{"formula": "Hf₃S₃SeTe₂", "sg": "P31m", "xc": "vdW-DF3-opt1", "calculated band-gap energy [eV]": 0.00}
{"formula": "CuPdMg₂", "sg": "P4/mmm", "xc": "DFT (r2SCAN)", "atomic volume [A^3/atom]": 15.5}
{"formula": "CrMnFeSb", "sg": "F-43m", "xc": "DFT (r2SCAN)", "Cr local moment [μB]": -3.10, "Mn local moment [μB]": 3.64, "Fe local moment [μB]": 1.66, "Sb local moment [μB]": 0.05}
{"formula": "HoNiSn", "sg": "P-62m", "xc": "DFT (r2SCAN)", "elastic shear modulus [GPa]": 60.0, "elastic modulus [GPa]": 151, "Poisson ratio (ν)": 0.26, "theoretical density [g/cc]": 9.74, "B [GPa]": 105, "universal anisotropy": 0.34}
{"formula": "RhIrPt2", "sg": "R3m", "xc": "DFT (r2SCAN)", "bulk modulus [GPa]": 296}
{"formula": "BiSn₅In₄", "sg": "P4/mmm", "xc": "DFT (r2SCAN)", "L* (CIELAB colour)": 94, "redness (a*)": -1, "b* coordinate in CIELAB colour space": 0.00, "C* (CIELAB color)": 1}
{"formula": "Sn2SbAs3", "sg": "P-3m1", "xc": "r2SCAN+rVV10", "spin polarization of the current (negative for minority spin) [%]": 0.00, "root-mean-square band velocity at EF [10⁵ m/s]": 12.65, "smallest principal plasma frequency [eV]": 8.29, "ρλ [10⁻¹⁶ Ω m²]": 9.3, "best-axis resistivity scaling figure of merit ρ0 × λ [10⁻¹⁶ Ω m²]": 9.2, "resistivity–mean free path product along the least favorable axis [10⁻¹⁶ Ω m²]": 9.3}
{"formula": "In₂KCs₃Br₆", "sg": "C2/m", "xc": "r2SCAN+rVV10", "atomic volume [A^3/atom]": 39.4}
{"formula": "PuInK₂Cl₈", "sg": "P2/m", "xc": "hybrid DFT (HSE06)", "calculated band-gap energy [eV]": 3.45}
{"formula": "Bi₂PdSc₆", "sg": "P-62m", "xc": "DFT (r2SCAN)", "DOS at the Fermi level (SOC included) [per eV per atom]": 0.70}
{"formula": "AgCrP₂O₈", "sg": "P-1", "xc": "r2SCAN+U", "bulk modulus [GPa]": 64}
{"formula": "Ti₄SiN₂", "sg": "Cmcm", "case": "(001)-oriented surface, TiSi termination above Ti", "xc": "DFT (r2SCAN)", "work function φ [eV]": 3.97}
{"formula": "Ca₄TeSF₄", "sg": "Cmmm", "xc": "DFT (PBEsol)", "atomic volume [A^3/atom]": 17.7}
{"formula": "Cs2S2", "sg": "P41212", "xc": "r2SCAN+rVV10 shifted to the HSE06 gap", "static refractive index n(0)": 1.81, "high-frequency dielectric constant": 3.26, "real refractive index (589 nm)": 1.86, "long-wavelength Δn": 0.013, "birefringence Δn at 589 nm": 0.016, "reciprocal dispersive power": 18}
{"formula": "SrSiAs₂", "sg": "I-42d", "xc": "HSE06+D3", "E_form [eV per atom]": -0.74}
{"formula": "BaSe(100) covered by Bi(01-12)", "xc": "r2SCAN+rVV10", "remark": "this method failed a lab check: work of separation", "work of separation (WoS) [J m-2]": 0.483}